Simulation summary

crystal & symmetry & functional & result \\
\hline
RbAgSe & P4/nmm, no. 129 & r2SCAN & cell volume V 169.6 Å³; number of atoms in the cell 6 \\
Sc2AlN3 & Immm & LDA & cell volume V 120.4 Å³; number of atoms in the cell 12; volume per atom 10.03 Å³ \\